DFT results

Zr2NbH2 (I4/mmm, tetragonal); r²SCAN; magnetic moment per formula unit: 0.00 μB
MoCo3 (P-6m2, hexagonal); r²SCAN (remark: other calculations of this phase find no net moment); magnetic moment per formula unit: 4.90 μB
Ca2ScUS6 (P21/c); r²SCAN; magnetic moment per formula unit: 0.00 μB
NaCuPS4 (I-4, tetragonal); r²SCAN (remark: another spin order may be lower); magnetic moment per formula unit: 1.00 μB
rutile NiF2 (P4_2/mnm, tetragonal); optB88-vdW (remark: in its own antiferromagnetic order); magnetic moment per formula unit: 0.00 μB
Li3BiS3 (Pmn2_1, orthorhombic); r2SCAN+rVV10; magnetic moment per formula unit: 0.00 μB
O3-NaVO2; PBE+U (remark: not the ground state); magnetic moment per formula unit: 2.0 μB
MnFe7 (I4/mmm, tetragonal); r²SCAN; magnetic moment per formula unit: 16.52 μB